{"compound": "YMgNi₁₇", "space_group": "R3m, No. 160", "method": "DFT-r2SCAN", "mean Bader basin volume (Y) [Å³]": 13.7, "mean Bader basin volume (Mg) [Å³]": 6.0, "mean Bader basin volume (Ni) [Å³]": 12.3}